Calculated properties

In2Ti3S6 (space group P-1, triclinic)
functional: r2SCAN
mean Bader basin volume (In): 30.7 Å³
mean Bader basin volume (Ti): 9.2 Å³
mean Bader basin volume (S): 26.0 Å³

SrMn3(PO4)3 (space group Imma, orthorhombic)
functional: r2SCAN+U
field gradient Vzz (Sr): 3.73 ×10²¹ V/m²
field gradient's asymmetry (Sr): 0.70
quadrupole coupling size (Sr): 27.5 MHz
highest NQR line (Sr): 4.40 MHz

Al4C2SeS (space group I-4, tetragonal), magnesium dopant on an aluminum site, under the most favorable growth conditions for the defect
functional: r2SCAN with HSE06 band edges
formation energy with Fermi level at valence band top (charge 0): 2.74 eV
formation energy with Fermi level at valence band top (charge -1): 3.72 eV

Mg4HgS5 (space group R-3m, rhombohedral)
functional: B3PW91
computed band gap: 2.16 eV

La5Tc2O12 (space group C2/m)
functional: HSE06
computed least direct gap: 0.64 eV

Cs2ThBr2I4 (space group C2/m, monoclinic)
functional: HSE06
computed smallest direct gap: 4.174 eV

Na3Mg2SbS6 (space group C2/m, monoclinic), (131) slab
functional: r2SCAN
surface energy: 0.38 J/m2

ScCu2Zn10 (space group Fmmm, orthorhombic)
functional: r2SCAN
remark: metallic, and in good metals electrons carry most of the heat
bulk over shear modulus: 2.09
longitudinal sound speed: 4.81 km/s
transverse sound speed: 2.60 km/s
mean sound speed: 2.90 km/s
Debye temperature: 357 K
minimum lattice thermal conductivity: 0.95 W/(m K)